Simulation summary

Crystal	Space group	Theory	Remark	Result
NbNa$_4$B$_3$N$_6$	Im$\bar{3}$m, cubic	r2SCAN meta-GGA	-	unit-cell volume 327.0 Å³; number of formula units Z 2
Cr$_5$LiAs$_6$	Pnnm, orthorhombic	r2SCAN meta-GGA	-	unit-cell volume 399.4 Å³; number of atoms in the cell 24
BePtMn$_3$	P2$_1$2$_1$2$_1$, orthorhombic	r2SCAN meta-GGA	-	unit-cell volume (20 atoms) 270.2 Å³; volume per atom 13.51 Å³
Cd$_2$Hg$_2$S$_2$TeSe	P1, triclinic	PET-OMAD-S (machine-learned potential)	-	unit-cell volume (24 atoms) 673.8 Å³
PtAu4	Immm	DFT (PBEsol)	-	unit-cell volume (10 atoms) 165.7 Å³
AgZn2TlS4	I-42m	MACE-MPA-0 (machine-learned potential)	-	unit-cell volume (Z = 2) 368.4 Å³
Re$_2$AuNaO$_8$	I$\bar{4}$, tetragonal	DFT (PBEsol)	-	unit-cell volume 327.1 Å³; number of atoms in the cell 24
Zn2NiTi3O9	P-3	r2SCAN meta-GGA	-	unit-cell volume 306.0 Å³; number of atoms in the cell 30; volume per atom 10.20 Å³
Zn$_5$SSe$_2$Te$_2$	Cm, monoclinic	DFT (PBE)	-	unit-cell volume (20 atoms) 501.8 Å³
AuPd4In	P3m1	AM05	-	unit-cell volume 95.39 Å³; number of atoms in the cell 6
NbNF$_2$	P4mm, tetragonal	HSE06 hybrid DFT	-	unit-cell volume 68.20 Å³; number of atoms in the cell 4
Mo$_2$F$_5$	C2/c, monoclinic	DFT (PBE)	not the ground state	unit-cell volume 455.8 Å³; number of atoms in the cell 28